Calculated properties

AlC₄N₁₄NaOSi₆ (#4) was studied in PBE0, where its unit cell volume (54 atoms) equals 724.1 Å³.

Within PET-OMat-S (machine-learned potential), intermetallic TaMoNiAl (#216) is found to have a cell volume V (16 atoms) of 238.5 Å³ and a volume per atom of 14.91 Å³.

Within GGA-PBEsol, intermetallic Rh₃Ni₇ (#12) is found to have a unit cell volume of 229.1 Å³ and a number of formula units Z of 2.

Within GGA-PBEsol, beta-beryllium iodide is found to have a unit cell volume (Z = 32) of 3240 Å³.

Ti2MoCu (Fm-3m) was studied in r²SCAN, where its unit cell volume (16 atoms) equals 237.9 Å³.

Within r2SCAN+rVV10, Ba₅BrO₁₅Re₃ (#185) is found to have a cell volume of 805.0 Å³ and a number of formula units Z of 2.

Within r²SCAN, Cl₂F₄Rb₂W (#12) is found to have a cell volume (Z = 2) of 385.2 Å³ and a volume per atom of 21.40 Å³.

Within r²SCAN, HgP₂ (mercury phosphide) (#33) is found to have a unit-cell volume (Z = 4) of 276.8 Å³.